formula & space group & system & theory & remark & result \\
\hline
monoclinic Cs₃Pb₂CuF₉ & C2/m & - & DFT-r2SCAN & - & hole mass along the b-axis 2.3 m0; mh at 10° to [001] 16 m0 \\
CaMg(AsO4)F & C2/c & at 300 K & DFT-r2SCAN & - & lattice contribution to the thermal conductivity 2.4 W/m·K; κL (isotopically pure) 2.4 W/m·K; lattice contribution to the thermal conductivity with 100 nm grains 2.2 W/m·K; phonon thermal diffusivity Dph 0.95 mm²/s; constant-volume heat capacity 2.55 MJ/(m³ K); anharmonic phonon linewidth as a percentage of phonon frequency (weighted by heat capacity) 4.0 \\
trigonal YMgCuP₂ & P3m1 & - & DFT-r2SCAN & - & ⟨ħω_LO⟩ 34 meV \\
monoclinic WSi₂O₆ & C2/c & - & r2SCAN+U & elastically unstable & elastic modulus c44 10.0 GPa; elastic modulus c55 58.9 GPa; elastic modulus c66 41.0 GPa; elastic modulus c15 -0.3 GPa; elastic modulus c25 -14.8 GPa; elastic modulus c35 -9.9 GPa \\
monoclinic MoBr₂Cl₂ & C2/m & - & r2SCAN+U+rVV10 shifted to the HSE06 gap & - & calculated E_onset − Eg 0.19 eV; photon energy at which the direct absorption coefficient reaches 10 μm⁻¹ 2.08 eV; photovoltaic efficiency limit of a 0.5 μm film from direct optical transitions 24.5 % \\
tetragonal Sr₂ScO₃Br & P4/nmm & - & DFT-r2SCAN & - & r2SCAN Eg w/o SOC 4.67 eV \\
rhombohedral Zn₅Sn₃Se₈ & R3̄m & - & DFT-r2SCAN & without LO-TO splitting & ω_max(Γ) 179 1/cm \\
Ba3Nb6Si4O26 & P-62m & holes & HSE06+SOC & The holes are so heavy that they may hop rather than move in bands, which the calculation assumes & peak thermoelectric power factor per relaxation time at 300 K 13 ×10¹⁰ W/(m K² s); peak thermoelectric power factor per relaxation time at 600 K 13 ×10¹⁰ W/(m K² s); peak thermoelectric power factor per relaxation time at 900 K 12 ×10¹⁰ W/(m K² s) \\
triclinic C₃₈H₃₄N₆O₂ & P1̄ & - & r2SCAN+rVV10 & - & hole mass along the b-axis 0.73 m0; m* of holes at 4° from the normal to (001) 27 m0 \\
Hg2CdTe3 & P-3m1 & on the lattice of Hg2ZnTe3 & DFT-HSE06 & - & calculated band gap 0.00 eV \\
Fm-3m TbTe(100) on I-42d AgGaSe2(101) & - & - & r2SCAN+rVV10 & - & smallest cross-interface atomic separation 2.85 Å; interface dipole potential -1.15 eV \\
HfPo2 & P-3m1 & - & r2SCAN+rVV10 & - & DOS at the Fermi level (SOC included) 0.41 per eV per atom \\